Calculated properties

We ran r2SCAN + SOC on conduction-band electrons in CaSrO2 [No. 166] and found that its absolute Seebeck coefficient S(T = 600 K) at doping level N = 1e+18 cm⁻³ is -614 μV K⁻¹, its absolute Seebeck coefficient S(T = 600 K) at doping level N = 1e+19 cm⁻³ is -416 μV K⁻¹, its absolute Seebeck coefficient S(T = 600 K) at doping level N = 1e+20 cm⁻³ is -224 μV K⁻¹ and its absolute Seebeck coefficient S(T = 600 K) at doping level N = 1e+21 cm⁻³ is -74 μV K⁻¹.
We ran r2SCAN+U on GaInFeF6 [No. 5] and found that its E_above_hull is 37 meV/atom and its calculated density is 4.02 g cm⁻³.
We ran HSE06 on GaCrO3 [C2/c] and found that its maximum magnitude of the atomic-sphere moment μ(Cr) is 2.46 μ_B.
When ZnKCs2F6 [No. 225] is calculated with r2SCAN, the occupation n_2p per F atom is 5.7 and the occupied F 2p band center relative to the Fermi level is -1.68 eV.